With r²SCAN, we obtain for hexagonal Ti5GaSb3 (space group #193) an unscreened intraband plasma energy of 2.05 eV, a minimum unscreened plasma energy over polarizations of 1.98 eV, an energy of the lowest plasmon mode of 17.79 eV, an absorptance averaged over the solar spectrum in the opaque limit of 45 %, a light transmittance τ_v of a 10 nm layer of 28 % and a spectral width of the indefinite-permittivity range of 0.00 eV.
Calculations on rhombohedral Sc4RhZn2In (space group #166) with r²SCAN yield an unscreened intraband plasma energy of 3.51 eV, a minimum unscreened plasma energy over polarizations of 3.22 eV, an energy of the lowest plasmon mode of 13.05 eV, an absorptance averaged over the solar spectrum in the opaque limit of 46 %, a light transmittance τ_v of a 10 nm layer of 33 % and a spectral width of the indefinite-permittivity range of 0.00 eV.
Calculations on monoclinic ordered Ca2In0.5Al0.5 (space group #15) with r²SCAN yield an unscreened intraband plasma energy of 2.49 eV, a minimum unscreened plasma energy over polarizations of 0.70 eV, an energy of the lowest plasmon mode of 10.35 eV, a localised surface plasmon Q factor (−ε_1/ε_2) for 633 nm light of 0.89, an absorptance averaged over the solar spectrum in the opaque limit of 36 % and a light transmittance τ_v of a 10 nm layer of 42 %.
With r²SCAN, we obtain for tetragonal TbMgSn (space group #139) an unscreened intraband plasma energy of 3.16 eV, a minimum unscreened plasma energy over polarizations of 2.13 eV, an energy of the lowest plasmon mode of 13.59 eV, an absorptance averaged over the solar spectrum in the opaque limit of 51 %, a light transmittance τ_v of a 10 nm layer of 29 % and a spectral width of the indefinite-permittivity range of 0.00 eV.
Calculations on trigonal Ag4ZnIn7 (space group #164) with r²SCAN yield an unscreened intraband plasma energy of 7.33 eV, a minimum unscreened plasma energy over polarizations of 5.83 eV, an energy of the lowest plasmon mode of 10.32 eV, a localised surface plasmon Q factor (−ε_1/ε_2) for 633 nm light of 1.3, an absorptance averaged over the solar spectrum in the opaque limit of 16 % and a light transmittance τ_v of a 10 nm layer of 16 %.
With r²SCAN, we obtain for Y3Sc2S7 (space group Cm) an unscreened intraband plasma energy of 2.10 eV, a minimum unscreened plasma energy over polarizations of 0.79 eV, an energy of the lowest plasmon mode of 1.20 eV, an interband absorption onset energy of 0.99 eV, a width of the transparent region above the plasmon frequency of 0.00 eV and an absorptance averaged over the solar spectrum in the opaque limit of 76 %.
Calculations on MgIn4Sn4 (space group I4/mmm) with r²SCAN yield an unscreened intraband plasma energy of 7.32 eV, a minimum unscreened plasma energy over polarizations of 6.98 eV, an energy of the lowest plasmon mode of 12.12 eV, a localised surface plasmon Q factor (−ε_1/ε_2) for 633 nm light of 1.6, an absorptance averaged over the solar spectrum in the opaque limit of 13 % and a light transmittance τ_v of a 10 nm layer of 12 %.
Calculations on Ho5Si3C (space group P63/mcm) with r²SCAN yield an unscreened intraband plasma energy of 2.03 eV, a minimum unscreened plasma energy over polarizations of 1.24 eV, an energy of the lowest plasmon mode of 15.14 eV, an absorptance averaged over the solar spectrum in the opaque limit of 52 %, a light transmittance τ_v of a 10 nm layer of 28 % and a spectral width of the indefinite-permittivity range of 0.00 eV.
Calculations on Pd9Bi2Te (space group P4/mmm) with r²SCAN yield an unscreened intraband plasma energy of 3.52 eV, an energy of the lowest plasmon mode of 13.47 eV, a localised surface plasmon Q factor (−ε_1/ε_2) for 633 nm light of 0.14, an absorptance averaged over the solar spectrum in the opaque limit of 39 %, a light transmittance τ_v of a 10 nm layer of 16 % and a spectral width of the indefinite-permittivity range of 0.00 eV.
With r²SCAN, we obtain for Hf8Al (space group I4/mmm) an unscreened intraband plasma energy of 2.93 eV, an energy of the lowest plasmon mode of 16.76 eV, a localised surface plasmon Q factor (−ε_1/ε_2) for 633 nm light of 0.36, an absorptance averaged over the solar spectrum in the opaque limit of 38 %, a light transmittance τ_v of a 10 nm layer of 26 % and a spectral width of the indefinite-permittivity range of 0.00 eV.
With r²SCAN, we obtain for monoclinic Rh8Pt3 (space group #12) an unscreened intraband plasma energy of 7.99 eV, a minimum unscreened plasma energy over polarizations of 7.73 eV, an energy of the lowest plasmon mode of 8.54 eV, a localised surface plasmon Q factor (−ε_1/ε_2) for 633 nm light of 1.2, an absorptance averaged over the solar spectrum in the opaque limit of 16 % and a light transmittance τ_v of a 10 nm layer of 11 %.
Calculations on tetragonal La2Au4GaSn3 (space group #115) with r²SCAN yield an unscreened intraband plasma energy of 4.74 eV, a minimum unscreened plasma energy over polarizations of 3.95 eV, an energy of the lowest plasmon mode of 12.02 eV, an absorptance averaged over the solar spectrum in the opaque limit of 42 %, a light transmittance τ_v of a 10 nm layer of 23 % and a spectral width of the indefinite-permittivity range of 0.00 eV.
With r²SCAN, we obtain for AgAu4Sn (space group C2/m) an unscreened intraband plasma energy of 7.02 eV, a minimum unscreened plasma energy over polarizations of 6.47 eV, a localised surface plasmon Q factor (−ε_1/ε_2) for 633 nm light of 1.2, an absorptance averaged over the solar spectrum in the opaque limit of 23 %, a light transmittance τ_v of a 10 nm layer of 27 % and a spectral width of the indefinite-permittivity range of 0.00 eV.
With r²SCAN, we obtain for orthorhombic Ca3Rh3Zn (space group #63) an unscreened intraband plasma energy of 2.69 eV, a minimum unscreened plasma energy over polarizations of 1.85 eV, an energy of the lowest plasmon mode of 9.86 eV, a localised surface plasmon Q factor (−ε_1/ε_2) for 633 nm light of 0.09, an absorptance averaged over the solar spectrum in the opaque limit of 45 % and a light transmittance τ_v of a 10 nm layer of 27 %.
Calculations on hexagonal HfZrCSe (space group #186) with r²SCAN yield an unscreened intraband plasma energy of 3.08 eV, a minimum unscreened plasma energy over polarizations of 2.38 eV, an energy of the lowest plasmon mode of 20.35 eV, a localised surface plasmon Q factor (−ε_1/ε_2) for 633 nm light of 0.16, an absorptance averaged over the solar spectrum in the opaque limit of 49 % and a light transmittance τ_v of a 10 nm layer of 43 %.
With r²SCAN, we obtain for monoclinic SrIrIn (space group #12) an unscreened intraband plasma energy of 3.76 eV, a minimum unscreened plasma energy over polarizations of 2.36 eV, an energy of the lowest plasmon mode of 11.70 eV, an absorptance averaged over the solar spectrum in the opaque limit of 49 %, a light transmittance τ_v of a 10 nm layer of 28 % and a spectral width of the indefinite-permittivity range of 0.00 eV.
Calculations on orthorhombic Zr4GeC2 (space group #63) with r²SCAN yield an unscreened intraband plasma energy of 3.22 eV, a minimum unscreened plasma energy over polarizations of 2.70 eV, an energy of the lowest plasmon mode of 18.53 eV, an absorptance averaged over the solar spectrum in the opaque limit of 51 %, a light transmittance τ_v of a 10 nm layer of 29 % and a spectral width of the indefinite-permittivity range of 0.00 eV.
Calculations on tetragonal Ba2MgZn3Ga4 (space group #115) with r²SCAN yield an unscreened intraband plasma energy of 4.95 eV, a minimum unscreened plasma energy over polarizations of 4.44 eV, an energy of the lowest plasmon mode of 11.15 eV, a localised surface plasmon Q factor (−ε_1/ε_2) for 633 nm light of 0.00, an absorptance averaged over the solar spectrum in the opaque limit of 39 % and a light transmittance τ_v of a 10 nm layer of 27 %.
With r²SCAN, we obtain for monoclinic CaPd2Bi2 (space group #11) an unscreened intraband plasma energy of 3.92 eV, a minimum unscreened plasma energy over polarizations of 2.66 eV, an energy of the lowest plasmon mode of 11.02 eV, a localised surface plasmon Q factor (−ε_1/ε_2) for 633 nm light of 0.21, an absorptance averaged over the solar spectrum in the opaque limit of 43 % and a light transmittance τ_v of a 10 nm layer of 38 %.
With r²SCAN, we obtain for tetragonal Sr2NiIn2Sn4 (space group #139) an unscreened intraband plasma energy of 4.77 eV, a minimum unscreened plasma energy over polarizations of 3.89 eV, an energy of the lowest plasmon mode of 12.04 eV, a localised surface plasmon Q factor (−ε_1/ε_2) for 633 nm light of 0.69, an absorptance averaged over the solar spectrum in the opaque limit of 30 % and a light transmittance τ_v of a 10 nm layer of 21 %.
With r²SCAN, we obtain for orthorhombic La4ON3 (space group #65) an unscreened intraband plasma energy of 3.90 eV, a minimum unscreened plasma energy over polarizations of 3.85 eV, an energy of the lowest plasmon mode of 1.46 eV, a width of the transparent region above the plasmon frequency of 0.33 eV, an absorptance averaged over the solar spectrum in the opaque limit of 63 % and a light transmittance τ_v of a 10 nm layer of 78 %.
Calculations on cubic La3Ru4Ge4 (space group #217) with r²SCAN yield an unscreened intraband plasma energy of 2.94 eV, an energy of the lowest plasmon mode of 13.81 eV, an absorptance averaged over the solar spectrum in the opaque limit of 50 %, a light transmittance τ_v of a 10 nm layer of 23 % and a ⟨ε_2^inter⟩ (800–2500 nm) of 16.
Calculations on Cu8Au4Ga (space group Pmm2) with r²SCAN yield an unscreened intraband plasma energy of 5.78 eV, a minimum unscreened plasma energy over polarizations of 5.14 eV, a localised surface plasmon Q factor (−ε_1/ε_2) for 633 nm light of 1.2, an absorptance averaged over the solar spectrum in the opaque limit of 23 %, a light transmittance τ_v of a 10 nm layer of 34 % and a spectral width of the indefinite-permittivity range of 0.00 eV.
Calculations on AgTe2S (space group Cm) with r2SCAN+rVV10 yield an unscreened intraband plasma energy of 3.13 eV, a minimum unscreened plasma energy over polarizations of 1.36 eV, an energy of the lowest plasmon mode of 4.23 eV, a width of the transparent region above the plasmon frequency of 0.00 eV and an absorptance averaged over the solar spectrum in the opaque limit of 43 %.